Simulation summary

Crystal	Symmetry	Case	Theory	Remark	ΔEf [eV per atom]
LiCdP	P63mc	-	PET-OMAD-S (machine-learned potential)	-	-0.41
barium titanium oxide (Ba2Ti7O16)	R-3	-	r²SCAN	-	-3.24
V6GaSn	Amm2	-	r²SCAN	-	-0.18
sodium cadmium molybdenum fluoride (Na2CdMoF8)	C2/m	-	r2SCAN+U	-	-2.77
intermetallic La2AuAl3	Fmmm	-	r²SCAN	-	-0.63
NbMoW6	Pmmm	1 + 1 superlattice	r2SCAN+rVV10+SOC	doubtful: it includes the strain energy of another functional's geometry	-0.02
intermetallic Fe7Ni	I4/mmm	-	r²SCAN	-	-0.05
Hf2TaN4	Fd-3m	-	r²SCAN	-	-1.58
ordered Mg0.2Hg0.8S0.2Te0.7Se0.1	Pm	-	GGA-PBEsol	-	-0.29
intermetallic Sr2AgIn	P2_1/m	-	r²SCAN	-	-0.38
intermetallic ZrTa2Rh9	P-3m1	-	r2SCAN+rVV10	-	-0.69
ZnIn2PbAs4	I-42m	-	DFT-LDA	-	-0.10